DFT results

formula & space group & theory & remark & total magnetic moment per formula unit [μB] \\
\hline
TiP & P$\bar{6}$m2 & GGA-PBEsol & - & 0.71 \\
Ti$_{3}$Cr$_{7}$Si$_{6}$ & P$\bar{6}$2m & GGA-PBE & another spin order may be lower & 5.98 \\
EuNiO2 & P4/mmm & r²SCAN & - & 5.79 \\
PbSiO$_{4}$ & P3$_{1}$21 & r²SCAN & - & 0.00 \\
Ba2ZnPoO6 & Fm-3m & r²SCAN & - & 0.00 \\
Y$_{4}$Sb$_{3}$As & Pm$\bar{3}$m & r2SCAN+rVV10 & - & 0.00 \\
BaCaRuBO$_{6}$ & F$\bar{4}$3m & rVV10 & not the ground state & 2.47 \\
CaRu3SnGe & P-6m2 & LDA & - & 0.01 \\
KV(HPO$_{3}$)$_{2}$ & Cmc2$_{1}$ & r2SCAN+U & the magnetic order is undecided & 2.00 \\
Eu$_{3}$Sn$_{2}$Se$_{2}$Te$_{3}$ & C2/m & MS-PBEl & another spin order may be lower & 21.0 \\
V3In & Pm-3n & r²SCAN & other calculations of this phase find no net moment & 1.90 \\
LaTiSbO6 & P312 & HSE & - & 0.00 \\
Bi$_{2}$ZnMnO$_{6}$ & P4mm & r2SCAN+U & - & 0.00 \\
Sm$_{2}$RuGa$_{3}$ & P6$_{3}$/mmc & r²SCAN & 4f moments left out & 0.00 \\
CaYb$_{2}$Ga$_{2}$H$_{2}$ & I4/mmm & r²SCAN & - & 0.00 \\
As$_{2}$Se$_{3}$ & C2/m & r2SCAN+rVV10 & - & 0.00 \\
Mn2CuMoO6 & R3 & HSE & doubtful; another spin order may be lower & 7.0 \\
BaGd$_{2}$CoO$_{5}$ & Immm & GGA-PBE & - & 0.00 \\
PdMnO2 & R-3m & r²SCAN & another spin order may be lower & 3.81 \\
Co$_{8}$Ru & I4/mmm & r²SCAN & doubtful: two programs disagree under PBEsol; another spin order may be lower & 16.52 \\
β-NaFeO2-type LiInSe$_{2}$ & - & r2SCAN+rVV10 & - & 0.00 \\
Mn$_{2}$NiZn & P4/mmm & GGA-PBE & another spin order may be lower & 7.34 \\
NdTa$_{3}$S$_{6}$ & P6$_{3}$22 & r²SCAN & 4f moments left out & 0.00 \\
BO & Pnnm & r²SCAN & - & 0.00 \\